First-principles data

[MACE-MPA-0 (machine-learned potential)] Cu2YMnSe4 (I-42m): cell volume = 396.8 Å³, number of formula units Z = 2
[DFT (r2SCAN)] BaRhIrGa2 (P4/nmm): cell volume (Z = 2) = 201.1 Å³
[DFT-PBE] CeOs3B2 (P6/mmm): cell volume = 81.54 Å³, number of atoms in the cell = 6
[DFT-PBE] ZrO2 (C2/c): cell volume (Z = 12) = 477.4 Å³